First-principles data

According to HSE06 + spin-orbit coupling, conduction-band electrons in Na2PdH2 in #139 has a maximum power factor divided by relaxation time at 300 K of 7.5 ×10¹⁰ W/(m K² s), a maximum power factor divided by relaxation time at 600 K of 23 ×10¹⁰ W/(m K² s) and a maximum power factor divided by relaxation time at 900 K of 40 ×10¹⁰ W/(m K² s).
According to r2SCAN meta-GGA, Sc6Ge2BiSe3 in #12 has an ε_2^inter(0.5 eV) of 1.8, an ε_2^inter(0.75 eV) of 4.7, an ε_2^inter(1 eV) of 9.4, an ε_2^inter(1.25 eV) of 13, an ε_2^inter(1.5 eV) of 14 and an ε_2^inter(2 eV) of 14.
According to r2SCAN meta-GGA, 3R-calcium digermanide in #166 has a 1D u_rms(Ca) at 298 K of 0.096 Å and a 1D u_rms(Ge) at 298 K of 0.087 Å.
At the r2SCAN meta-GGA level, Ba8Rh3Ag2 in C2/m shows a saturation magnetic polarisation J_s of 0.013 T and a DOS spin polarization at E_F of -20 %.
At the r²SCAN+rVV10 level, C10H10N2NaO4ReS2 in #2 shows a ⟨q_Bader⟩(S) of -0.34 e.
According to r²SCANh, of the electrons alone, at long wavelengths, MgHgSe2 in #122 has a birefringence δ of 0.020 and a refractive index (RI) of 2.476.
According to r²SCAN+rVV10, ScPSe2S2 in #2 (remark: without LO-TO splitting) has a highest phonon wavenumber at q = 0 (without LO–TO splitting) of 583 1/cm.
According to DFT (PBEsol), Mg2MoInO6 in #146 ((0001) biaxial strain, ε = +1%) has a total magnetic moment per atom of 0.10 Bohr magnetons per atom.